crystal; space group; theory; remark; E_form [eV atom⁻¹]
Ti3GaN2; P63/mmc; TM; doubtful: it includes the strain energy of another functional's geometry; -1.48